Calculated properties

SnGa3Ca4 in Pmm2, #25 was studied in r2SCAN, where its Fermi-level DOS including spin-orbit effects equals 0.51 per eV per atom. Within r2SCAN, Hf4ZrRu5 in P4/mmm is found to have a shear modulus μ of 105 GPa, an elastic modulus of 268 GPa, a Poisson coefficient of 0.28, a mass per unit volume of 12.8 g/cc, a K of 206 GPa and an elastic anisotropy index Aᵁ of 0.37. Pt3Ti in I4/mmm, #139 was studied in PBEsol, where its near-Fermi-level density of states (DOS, window half-width ≈ 0.2 eV) equals 0.608 states/eV per atom and its mean carrier speed at the Fermi energy equals 3.429 10⁵ m/s. V3BiSr2O11 in P-1, #2 was studied in r²SCAN with spin–orbit coupling, where its bandgap (r2SCAN, SOC included) equals 2.96 eV. Within r2SCAN, brannerite-type magnesium metavanadate in C2/m, #12 (at T = 300 K) is found to have a median group velocity of heat-carrying phonons along the direction of highest thermal conductivity of 3.1 km s⁻¹ and a median relaxation time of heat-carrying phonons along the highest-κ direction of 1.5 ps. Within r2SCAN, Zn3Ti2 in I4/mmm, #139 is found to have an orbital-resolved DOS at E_F for Ti 3d (eV⁻¹ per Ti atom) of 0.70 and an orbital-resolved DOS at E_F for Zn 3d (eV⁻¹ per Zn atom) of 0.011. In experiments on SiTe (amorphous), the optical gap is 1.24 eV (mobility edge to mobility edge transition, pump-probe reflectivity). Within HSE06, SiTe in Cmc21 is found to have a calculated band-gap energy of 0.99 eV. Within r2SCAN, Al3RhNb2 in P63/mmc, #194 is found to have a V/N of 15.4 Å³ per atom. Au2NiF8 in C2, #5 was studied in r²SCAN+U+rVV10, where its hole effective mass along [001] equals 3.9 mₑ, its b-axis hole effective mass equals 18 mₑ and its hole effective mass along a* equals 46 mₑ. Within r²SCAN+rVV10, YNa2SbSe4 in P2/m, #10 is found to have an electron m* (∥ b) of 0.17 mₑ, an electron effective mass along a of 0.38 mₑ and an effective electron mass along c* of 0.71 mₑ. Within HSE06, RhCo5O8 in R-3m, #166 is found to have a calculated minimum direct energy gap of 3.04 eV. Within r2SCAN, Ru7B3(0001) in P63mc, #186 (terminated by 3 B, with 3 Ru beneath) is found to have a work function φ of 5.11 eV. Ag4Pd3Mn in Immm, #71 (AFM, alternating (110) planes) was studied in r2SCAN, where its V/N equals 16.1 Å³ per atom. Au7In2Bi in Cmmm was studied in HSE06, where its calculated band-gap energy equals 0.00 eV. ordered Ba0.5Sr0.5TiO3(101) in P4/mmm, #123 (terminated by half a layer of BaO, with TiO2 beneath) was studied in r2SCAN, where its surface energy γ equals 1.15 J m-2. Within r2SCAN, MnPd15Sn4 in P4/mmm is found to have a formation energy of -0.46 eV/atom. ZnPtNi2 in I-4m2, #119 was studied in r2SCAN, where its 400–700 nm absorption cross section per volume of a sphere in water in the small-particle limit equals 16 μm²/μm³ and its 700–1350 nm absorption cross section per volume of a sphere in water in the small-particle limit equals 4.1 μm²/μm³. Within r2SCAN, Ru3V2Ca in P4/mmm, #123 is found to have an orbital-resolved DOS at E_F for Ca 3d (eV⁻¹ per Ca atom) of 0.46, an orbital-resolved DOS at E_F for V 3d (eV⁻¹ per V atom) of 0.81 and an orbital-resolved DOS at E_F for Ru 4d (eV⁻¹ per Ru atom) of 0.43. Within r²SCAN shifted to the HSE06 gap, Na2Ca3PaS6 in C2/m is found to have a zero-frequency electronic refractive index of 2.11, a high-frequency relative permittivity of 4.46, a 589 nm refractive index of 2.20, a Δn(λ → ∞) of 0.038, a refractive-index anisotropy at 589 nm of 0.055 and a photon energy hν at the 1 per micron onset of direct absorption of 2.32 eV. V2CuBaO7 in Pnma, #62 was studied in r2SCAN, where its B_0 equals 83 GPa. AgScSe2(10-12) (P-3m1) covered by LaCuO2(01-12) (R-3m) was studied in r²SCAN+rVV10 with HSE06 band edges, where its valence band step from the substrate to the film equals -1.59 eV and its conduction band step from the substrate to the film equals 0.875 eV. La6VN in Cmcm was studied in r2SCAN, where its formation energy equals -0.35 eV/atom. Within PET-OMat-S (machine-learned potential), spinel magnesium orthogermanate is found to have a wavenumber of the lowest-lying optical phonon at the Brillouin zone centre (negative if imaginary) of 196.6 1/cm, a direction-averaged lattice contribution to the thermal conductivity at 300 K of 29.40 W/(m K) and a κ_l,avg (300 K, no isotope scattering) of 30.63 W/(m K). ZnLiH3 in P21/m, #11 was studied in r²SCAN with spin–orbit coupling, where its spin-splitting energy ΔE (VB) equals 0.00 meV, its α (VB spin splitting) equals 0.00 eV Å, its CB spin splitting equals 0.00 meV and its conduction-band spin-splitting constant α equals 0.00 eV Å. AuBaGe in P63/mmc, #194 was studied in r2SCAN, where its N(E_F) equals 0.77 per eV per atom. Within r2SCAN, CrB3 in R-3m, #166 is found to have a mass per unit volume of 4.450 g/cc, an avg. NN distance r_NN of 1.825 Å, a cell length a of 5.120 Å, a unit-cell edge length c of 8.325 Å and a ⟨d_NN⟩ (Cr site, 12-fold coordination) of 2.200 Å. Be2Ru in P63/mmc, #194 was studied in r2SCAN, where its B_0 equals 211 GPa. NH4MnPO4·H2O in Pmn21 was studied in r²SCAN+U+rVV10, where its electron effective mass along a equals 0.46 mₑ, its electron m* (∥ b) equals 0.48 mₑ and its conduction-band effective mass along c equals 0.49 mₑ. Within r²SCAN+rVV10, Ru(CO)6(BF4)2 in I4/m is found to have a hull distance of 47 meV per atom, a cohesive energy per atom of 5.67 eV/atom and a mass per unit volume of 2.56 g/cc. Substitutional F on the O site in Na3SbO3 in I-43m, #217 (under the most favorable growth conditions for the defect) was studied in r²SCAN with HSE06 band edges, where its formation energy at the VBM for charge state 0 equals 1.25 eV and its formation energy at the VBM for charge state -1 equals 4.08 eV. Within HSE06 with spin–orbit coupling, mobile electrons in Sr2Sb2O2Te3 in C2/m, #12 is found to have a Seebeck coefficient (1e+18 cm⁻³ doping, 300 K) of -523 uV/K, a Seebeck coefficient (1e+19 cm⁻³ doping, 300 K) of -326 uV/K, a Seebeck coefficient (1e+20 cm⁻³ doping, 300 K) of -142 uV/K and a Seebeck coefficient (1e+21 cm⁻³ doping, 300 K) of -52 uV/K. Within HSE06, V3HfSi2C6 in P3m1, #156 is found to have a V/N of 11.6 Å³ per atom.